{"formula": "AuCs", "sg": "P213", "xc": "DFT (r2SCAN)", "unit cell volume [Å³]": 326.6, "number of formula units Z": 4}